When In4Ga3P7 [R3m] is calculated with PBEsol, the mean electron mass is 0.07 m_e. When cubic RbPbRhF6 [F-43m] (pressure: 2 GPa) is calculated with r²SCAN, the mean electron mass is 1.00 m_e. When hexagonal TlScS2 [P6_3/mmc] is calculated with r²SCAN, the mean electron mass is 1.10 m_e. When orthorhombic K2PtTeS [Imm2] is calculated with r2SCAN+rVV10, the mean electron mass is 0.55 m_e. When rhombohedral ScZn3AlO6 [R3m] (pressure: 3 GPa) is calculated with SCAN, the mean electron mass is 0.36 m_e. We ran r²SCAN on cubic LaInF6 [Fm-3m] and found that its mean electron mass is 0.83 m_e. We ran r²SCAN on monoclinic EuInGe2O7 [C2] and found that its mean electron mass is 16.00 m_e. When tetragonal Ti2Ni2GaSb [I-42d] is calculated with r²SCAN, the mean electron mass is 0.97 m_e. When tetragonal Na5Pr4Si4O16F [I-4] is calculated with r²SCAN, the mean electron mass is 0.54 m_e. We ran r²SCAN on monoclinic ScP3O9 [Cc] and found that its mean electron mass is 17.00 m_e. When cubic LiVOsGe [F-43m] is calculated with MS-PBEl (remark: doubtful), the mean electron mass is 0.66 m_e. We ran HSE06+D3 on H6SeSBr2 [R3m] (-0.5% biaxial strain in the (0001) plane) and found that its mean electron mass is 0.36 m_e. We ran r2SCAN+D3(BJ) on monoclinic C14H8N2 [P2_1] (remark: doubtful: this method may have relaxed the cell to another structure than the given one) and found that its mean electron mass is 2.28 m_e. We ran r²SCAN on monoclinic TlV5Se8 [Cm] and found that its mean electron mass is 2.60 m_e. We ran r²SCAN on tetragonal Li4NH [I4_1/a] and found that its mean electron mass is 0.53 m_e. When triclinic C6H11N3O6 [P-1] is calculated with r2SCAN+rVV10, the mean electron mass is 9.50 m_e. When rhombohedral TlIn2GaF6 [R-3] is calculated with r²SCAN, the mean electron mass is 0.54 m_e. When trigonal InBN2 [P3m1] (constrained to the GaBN2 lattice) is calculated with rMS-RPBEl, the mean electron mass is 0.29 m_e. We ran r2SCAN+U on orthorhombic MgCdCo2F8 [Cmmm] and found that its mean electron mass is 0.55 m_e. When monoclinic Cd4Mg2Se5Te [Cm] is calculated with r2SCAN-L, the mean electron mass is 0.14 m_e. When tetragonal Pb3MgS4 [P4/mmm] ((001) in-plane biaxial strain of +3%) is calculated with HSE06, the mean electron mass is 0.19 m_e. We ran r2SCAN+U+rVV10 on triclinic PbMnSn2Cl8 [P-1] and found that its mean electron mass is 1.60 m_e. We ran r²SCAN on monoclinic Mg2GeSi2O8 [C2/m] and found that its mean electron mass is 0.43 m_e. We ran r²SCAN on cubic SrZrF6 [Fm-3m] (constrained to the SrTiF6 lattice) (remark: doubtful) and found that its mean electron mass is 2.87 m_e.